{"formula": "NbWMn6", "sg": "Cm", "xc": "DFT-r2SCAN", "remark": "the magnetic order is undecided", "largest atomic moment [μB]": 3.76, "magnetisation [T]": 0.06, "size of the spin polarisation at Fermi level [%]": 11}
{"formula": "Ru2ZrGa", "sg": "P4/mmm", "xc": "DFT-r2SCAN", "mean Bader charge (Ru) [e]": -0.91, "mean Bader charge (Zr) [e]": 1.59, "mean Bader charge (Ga) [e]": 0.24}
{"formula": "Zn2GeSiN4", "sg": "P21", "case": "(001) surface, ending in N over ZnGe, from the bulk band edges", "xc": "DFT-r2SCAN", "surface electron affinity [eV]": 3.31}
{"formula": "Co2TiIn (102)", "sg": "P4/mmm", "xc": "DFT-r2SCAN", "work function [eV]": 4.50}
{"formula": "ordered Ga0.25Al0.75As", "sg": "P-43m", "case": "point defect V_{Al}", "xc": "DFT-HSE06", "transition level above valence band (+3/+1) [eV]": 0.45, "transition level below conduction band (+3/+1) [eV]": 1.45, "transition level above valence band (+1/-1) [eV]": 0.82, "transition level below conduction band (+1/-1) [eV]": 1.08, "transition level above valence band (-1/-2) [eV]": 0.91, "transition level below conduction band (-1/-2) [eV]": 0.99}
{"formula": "CrMnO3", "sg": "Pna21", "xc": "PBE+U", "volume [Å³/atom]": 10.2}
{"formula": "ScPS4", "sg": "C2/c", "xc": "r2SCAN+rVV10", "formation energy [eV/atom]": -1.07}
{"formula": "K4BeBi2", "sg": "R-3m", "xc": "r2SCAN+SOC", "valence spin splitting [meV]": 0.00, "valence spin splitting coefficient α [eV Å]": 0.00, "conduction spin splitting [meV]": 0.00, "conduction spin splitting coefficient α [eV Å]": 0.00}
{"formula": "LiBiPd2O4", "sg": "P4/nmm", "xc": "DFT-r2SCAN", "highest polar longitudinal frequency [cm-1]": 600}
{"formula": "TbVO4", "sg": "I41/amd", "xc": "DFT-r2SCAN", "isochoric specific heat at 298 K [J/(g K)]": 0.405}
{"formula": "HfGe5N8", "sg": "R-3m", "case": "neutral point defect V_{N} (next to 4 Ge), 28-atom cell, from the pure elements", "xc": "DFT-r2SCAN", "formation energy [eV]": 2.87}
{"formula": "Sc3ZrGa12", "sg": "P4/mmm", "xc": "DFT-r2SCAN", "elastic constant (C11) [GPa]": 153, "elastic constant (C12) [GPa]": 55.2, "elastic constant (C13) [GPa]": 54.6, "elastic constant (C33) [GPa]": 153, "elastic constant (C44) [GPa]": 29.6, "elastic constant (C66) [GPa]": 31.3}